{"formula": "LiSr₄", "sg": "I4/mmm, tetragonal", "xc": "phonons alone in r2SCAN, at 300 K", "electronic mean free path ℓ at T = 300 K [nm]": 15.8}